Within r²SCAN, orthorhombic FeYGe in #63 is found to have a unit cell volume (12 atoms) of 230.8 Å³.